{"compound": "Na₂Mn(SO₄)₂·4H₂O", "space_group": "No. 14", "method": "r2SCAN+U", "ΔE_hull [meV per atom]": 0.0, "density [g/cc]": 2.40}
{"compound": "UP2O8Cl", "space_group": "C2/m", "method": "r2SCAN meta-GGA", "ΔE_hull [meV per atom]": 58, "cohesive energy [eV/atom]": 5.37, "density [g/cc]": 3.75, "formation energy per atom including spin-orbit coupling [eV/atom]": -2.367}